According to r2SCAN, La₃ScSn₂ [Immm, No. 71] has an average volume per atom of 32.3 Å³/atom.
According to PBEsol, a (001)-oriented RhGa₄ surface [P4̄2₁c, No. 114] (film thickness 9.7 Å) (remark: doubtful) has a density of electronic states g(E) within roughly 0.2 eV on either side of the Fermi level of 0.281 states/eV per atom.
According to r2SCAN, La₂Mg₃Sn₄ [Cmce, No. 64] has a D(EF) of 0.41 per eV per atom.
At the r²SCAN+rVV10 level, C₄H₉N₉O₅ [P1̄, No. 2] shows a bulk modulus B of 25 GPa.
According to r2SCAN, ordered Hf₀.₅Ti₀.₅O₂ [P1, No. 1] has a second-order elastic constant C44 of 60.4 GPa, a second-order elastic constant C55 of 110 GPa, a second-order elastic constant C66 of 76.7 GPa, a second-order elastic constant C14 of 0.9 GPa, a second-order elastic constant C15 of -7.7 GPa and a second-order elastic constant C16 of 3.4 GPa.
According to r²SCAN shifted to the HSE06 gap, Ca₄SnS₅ [I4/mmm, No. 139] has a refractive index n (λ → ∞) of 2.87, a high-frequency relative permittivity of 8.22, a real refractive index (589 nm) of 2.91, an optical anisotropy Δn in the long-wavelength limit of 0.632, an optical birefringence at 589 nm of 0.461 and a threshold energy for direct absorption of 1 per micrometer of 0.76 eV.
At the HSE06+SOC level, hole transport in ScNbO₄ [Pnc2, No. 30] (remark: The holes are so heavy that they may hop rather than move in bands, which the calculation assumes) shows a maximum power factor divided by relaxation time at 300 K of 17 ×10¹⁰ W/(m K² s), a maximum power factor divided by relaxation time at 600 K of 29 ×10¹⁰ W/(m K² s) and a maximum power factor divided by relaxation time at 900 K of 34 ×10¹⁰ W/(m K² s).
At the r²SCAN+rVV10 level, BaCaRhGa [R3m] shows a mean Bader charge on barium atoms of 0.91 e, a mean Bader charge on calcium atoms of 0.98 e, a mean Bader charge on rhodium atoms of -1.58 e and a mean Bader charge on gallium atoms of -0.30 e.
At the r²SCAN+rVV10 level, cubic lanthanum nitride (100) covered by face-centered cubic aluminum(100) shows a shortest interatomic distance across the interface of 1.89 Å and an interfacial dipole of 1.91 eV.
At the phonons alone in r²SCAN, at 300 K level, LaCuAl₆ [P4/mmm, No. 123] shows an electron mean free path λ at 300 K (r2SCAN, with any SOC correction) of 11.6 nm and a phonon-limited electrical resistivity at 300 K of 22.93 micro-ohm cm.
At the r2SCAN level, CrMnAl₂ [P4mm, No. 99] shows a site-averaged Cr spin moment (incl. induced contributions) of 2.11 μB and a site-averaged Mn spin moment (incl. induced contributions) of 2.82 μB.
At the MACE-MPA-0 (machine-learned potential) level, Hf4RhZn [P4/mmm] (+1% biaxial strain in the (001) plane) (remark: without LO-TO splitting) shows a highest-frequency Γ mode without LO–TO splitting of 158 cm-1.